DFT results

formula & symmetry & functional & remark & result \\
\hline
MoCu$_{12}$ & Im-3, No. 204 & DFT (r2SCAN) & - & volume of the unit cell 324.3 Å³; number of atoms in the cell 26 \\
Co$_4$PdCu & P-6, No. 174 & PET-OMat-S (machine-learned potential) & - & unit cell volume (Z = 1) 70.95 Å³; volume per atom 11.83 Å³ \\
Ni$_5$Al$_3$ & Pbam, No. 55 & DFT (r2SCAN) & - & unit cell volume 181.4 Å³; number of atoms in the cell 16 \\
L12 Cu$_3$Al & Pm-3m, No. 221 & PET-MAD-S 1.6 (machine-learned potential) & - & volume of the conventional unit cell 48.45 Å³; number of atoms in the cell 4; volume per atom 12.11 Å³ \\
ordered In$_{0.5}$Sc$_{0.5}$N & P-4m2, No. 115 & PET-OMat-S (machine-learned potential) & - & volume of the unit cell 61.51 Å³; number of atoms in the cell 4 \\
CoBiO$_3$ & Pm-3m, No. 221 & PET-OMat-S (machine-learned potential) & - & conventional cell volume (Z = 1) 55.07 Å³; volume per atom 11.01 Å³ \\
Tl$_2$RuBr$_2$Cl$_4$ & C2/m, No. 12 & r2SCAN+rVV10 & - & unit cell volume (18 atoms) 477.9 Å³ \\
Zr$_3$Si$_5$C$_8$ & P3m1, No. 156 & PET-OMAD-S (machine-learned potential) & - & cell volume V 199.7 Å³; number of atoms in the cell 16 \\
AgAsH4S4 & C2 & DFT (r2SCAN) & - & conventional cell volume (Z = 2) 366.8 Å³; volume per atom 18.34 Å³ \\
BaSrMoO$_5$ & Pna2$_1$, No. 33 & DFT (r2SCAN) & - & volume of the unit cell (32 atoms) 462.1 Å³ \\
NdIr4B4 & P42/n & DFT (r2SCAN) & - & volume of the unit cell (18 atoms) 232.9 Å³; volume per atom 12.94 Å³ \\
Pb$_3$MgS$_4$ & Cmmm, No. 65 & DFT (r2SCAN) & - & cell volume V (Z = 2) 391.5 Å³ \\
Li$_7$Sm$_2$Os & P4/mmm, No. 123 & DFT (r2SCAN) & - & cell volume 228.6 Å³; number of formula units Z 1 \\
VFe$_2$Pd$_6$ & Fmmm, No. 69 & DFT-PBEsol & doubtful & cell volume (Z = 4) 494.0 Å³ \\
VSnS4 & P3m1 & PBE+D3(BJ) & - & cell volume V 119.0 Å³; number of formula units Z 1 \\
WTeO$_6$ & Imma, No. 74 & r2SCAN+U & - & unit-cell volume 521.9 Å³; number of atoms in the cell 32 \\
Mg$_5$RhZn & P4/mmm, No. 123 & HSE12s & - & unit cell volume (7 atoms) 138.8 Å³ \\
TlLaSe$_2$ & R-3m, No. 166 & r2SCAN+rVV10 & - & conventional cell volume (hexagonal axes, 12 atoms) 380.3 Å³; volume per atom 31.69 Å³ \\
LaPd6Si3 & Pnma & DFT (r2SCAN) & - & volume of the conventional unit cell 653.2 Å³; number of formula units Z 4; volume per atom 16.33 Å³ \\
VFeSb & F-43m, No. 216 & PBEsol+U & - & unit cell volume (12 atoms) 187.0 Å³; volume per atom 15.58 Å³ \\
Re$_2$BeB & Amm2, No. 38 & DFT (r2SCAN) & - & cell volume V (8 atoms) 82.32 Å³ \\
Sc$_4$In$_3$N$_7$ & Cm, No. 8 & DFT-PBEsol & - & unit cell volume 330.7 Å³; number of formula units Z 2 \\
Cr4Fe8AlGa3 & P-43m & DFT-PBEsol & doubtful & unit cell volume 185.6 Å³; number of formula units Z 1 \\
In$_2$Ga$_2$TeSe$_2$S & Pm, No. 6 & r2SCAN+D3(BJ) & - & volume of the conventional unit cell 223.0 Å³; number of atoms in the cell 8; volume per atom 27.88 Å³ \\